Computed values

| formula | symmetry | functional | energy above the convex hull [meV per atom] | cohesion energy [eV/atom] | N(EF) [per eV per atom] | γ_bare [mJ/(mol K²)] | density ρ [g/cm^3] | formation energy with SOC [eV/atom] |
|---|---|---|---|---|---|---|---|---|
| MgHf2Zn3 | P4/mmm | r2SCAN | 57 | 3.31 | 0.65 | 9.24 | 9.14 | -0.168 |